First-principles data

At the PBEsol level, Pd (Fm-3m) (at 4 GPa) shows an elastic stiffness constant C44 of 83.41 GPa, a Hill-averaged Poisson ratio of 0.382, a polycrystalline P-wave velocity of 4.942 km s⁻¹, an isotropic aggregate VS of 2.162 km s⁻¹ and an elastic Debye temperature θD of 299.6 K. In the lab, Pd (Fm-3m) at ambient pressure shows a C44 of 71.2 GPa (single crystal) and a Debye temperature of 267 K. In the lab, Pd (fcc, Fm-3m) at ambient pressure shows a Poisson's ratio of 0.385, a longitudinal speed of sound of 4540 m/s (293 K) and a transverse speed of sound of 1900 m/s.
According to r2SCAN, Li7Cu2Si (Imma) has a theoretical density of 2.21 g/cm3, an E_coh per atom of 2.41 eV/atom and a DOS at the Fermi level of 0.25 per eV per atom.
According to PBEsol, NiAs-type NiTe (P63/mmc) (remark: doubtful) has a D(E) averaged from about 0.2 eV below to about 0.2 eV above EF of 0.535 states/eV per atom and a Drude plasma energy ħω_p averaged over directions of 5.964 eV.
At the PBEsol level, MoRu3 (P-6m2) shows a (ρλ)_ab of 5.171 10⁻¹⁶ Ω m² and a ρλ along the c-axis of 6.463 10⁻¹⁶ Ω m².